First-principles data

r2SCAN+rVV10 predicts that RbHg2I in Cmcm has an average Rb Bader charge of 0.81 e, an average Hg Bader charge of -0.03 e and an average I Bader charge of -0.75 e.
PET-OMat-S (machine-learned potential) gives WMn2InB4 in Pmmm, #47 (remark: without LO-TO splitting) a highest-frequency Γ mode without LO–TO splitting of 854 cm⁻¹.
DFT (r2SCAN) predicts that TiTaNb3 in C2/m has a 450 nm reflectance of 52 %, a 550 nm reflectance of 50 %, a 633 nm reflectance of 55 % and a 650 nm reflectance of 58 %.
PET-OMat-S (machine-learned potential) predicts that Nb5C4N in R-3m has a compression modulus of 280 GPa.
DFT (r2SCAN) gives LaMo3N5 in Pma2, #28 a calculated density of 7.43 g/cc, an E_hull (compound itself excluded from the hull) of -10 meV atom⁻¹, a cohesive energy E_c of 5.88 eV per atom and a total density of states (TDOS) at E_F of 0.28 per eV per atom.
DFT (r2SCAN) predicts that Ti3Ni5P4 in Pm, #6 has a Ti-3d N(E_F) per eV per Ti atom of 0.90, a Ni-3d N(E_F) per eV per Ni atom of 0.39 and a P-3p N(E_F) per eV per P atom of 0.12.
DFT (r2SCAN) gives Pu2Pt in Pnma a mean atoms-in-molecules (AIM) basin volume for Pu of 23.8 Å³ and a mean atoms-in-molecules (AIM) basin volume for Pt of 28.9 Å³.
HSE06 with spin–orbit coupling predicts that electrons in tetragonal SrTiO3 in I4/mcm has a Seebeck coefficient at 300 K and a carrier concentration of 1e+18 cm⁻³ of -598 μV K⁻¹, a Seebeck coefficient at 300 K and a carrier concentration of 1e+19 cm⁻³ of -401 μV K⁻¹, a Seebeck coefficient at 300 K and a carrier concentration of 1e+20 cm⁻³ of -214 μV K⁻¹ and a Seebeck coefficient at 300 K and a carrier concentration of 1e+21 cm⁻³ of -76 μV K⁻¹.
DFT (r2SCAN) gives Nb2MoO8 in P1, #1 (remark: signs depend on the cell's orientation) a Pockels tensor component r33 of 0.72 pm/V, a Pockels tensor component r21 of -0.64 pm/V, a Pockels tensor component r61 of 0.58 pm/V, a Pockels tensor component r52 of -0.32 pm/V, a Pockels tensor component r23 of -0.31 pm/V and a Pockels tensor component r12 of -0.30 pm/V.
DFT (r2SCAN) gives amorphous Si58Sr23Ta19 oxide (remark: a learned potential made the glass) a formation energy per atom (ΔE_f) of -3.037 eV per atom.
DFT (r2SCAN) predicts that Ir4Zn2InSn in P4/mmm, #123 has a compression modulus of 218 GPa.
DFT (r2SCAN) gives Ni6AlSi in P4/mmm, #123 a CIELAB lightness L* of 86, a CIELAB red-green coordinate a* of -1, a b* of 2 and a C* (CIELAB color) of 3.
DFT (r2SCAN) predicts that L10 platinum manganese has a free-carrier plasma energy without interband screening of 2.63 eV, a lowest plasmon energy of 21.71 eV, an interband absorption edge of 0.43 eV, an α_s (opaque sample) of 39 %, a visible light transmittance of a 10 nm film of 9 % and a spectral width of the hyperbolic regime of 0.00 eV.
r2SCAN with spin–orbit coupling predicts that CdCr2SeS3 in Imm2, #44 has a MAE per unit volume of 0.0074 MJ/m³, a MAE of 0.0033 meV per magnetic atom and a spin magnetisation of 0.50 T.
r2SCAN shifted to the HSE06 gap gives KBa2Ta3O10 in P4/mmm an absorption threshold for vertical transitions at α = 1 μm⁻¹ of 4.65 eV, a calculated E_onset − E_g of 1.17 eV, an absorption threshold for vertical transitions at α = 10 μm⁻¹ of 5.07 eV, an optical absorption coefficient for vertical transitions at a wavelength of 589 nm of 0.00 per μm and an ideal solar cell efficiency for a 0.5 μm thick absorber with direct absorption only of 0.0 %.
DFT (LDA) gives bismuth sulfide in C2/m, #12 a wavenumber of the lowest-lying optical phonon at the Brillouin zone centre (negative if imaginary) of 47.53 cm⁻¹.